Task: estimate the r2SCAN meta-GGA result for RbCuNb3Cl9 (P-1, triclinic).
Answer: Rb 4p orbital occupancy per atom 6.0, mean energy of the filled rubidium 4p states measured from the valence band edge -11.21 eV, Cu 3d orbital occupancy per atom 9.8, mean energy of the filled copper 3d states measured from the valence band edge -0.48 eV, Nb 4d orbital occupancy per atom 3.8 and mean energy of the filled niobium 4d states measured from the valence band edge -3.11 eV

Task: estimate the GGA-PBEsol result for Rh10SnPb (C2/m, monoclinic) (ε_[100] = -1%, uniaxial).
Answer: frequency of the lowest Γ-point optical mode (negative values denote imaginary frequencies) 72.72 cm^-1